DFT results

r2SCAN+rVV10 predicts that ZrSn2O4 in C2/m has a unit cell volume (14 atoms) of 225.7 Å³ and a volume per atom of 16.12 Å³.

PBEsol gives CoNiP in #129 a unit cell volume of 63.24 Å³ and a number of formula units Z of 2.

MACE-MPA-0+D3(BJ) (machine-learned potential) predicts that O4Sn3Zn in #38 has a unit cell volume (16 atoms) of 287.7 Å³ and a volume per atom of 17.98 Å³.

PET-MAD-S 1.6 (machine-learned potential) predicts that CN4Ti4V in #71 has a unit cell volume of 189.7 Å³, a number of atoms in the cell of 20 and a volume per atom of 9.486 Å³.

r2SCAN predicts that Al2In5N3P4 in #160 has a unit cell volume (hexagonal axes, 42 atoms) of 824.8 Å³.

r2SCANh gives Zn16PSe15 in Cm a unit cell volume of 1443 Å³ and a number of formula units Z of 2.

MACE-MPA-0 (machine-learned potential) predicts that SnSi3O8 in P-4m2 has a unit cell volume (12 atoms) of 237.0 Å³ and a volume per atom of 19.75 Å³.

r2SCAN predicts that Ba2Sr5Au4 in C2/m has a unit cell volume of 813.1 Å³ and a number of formula units Z of 2.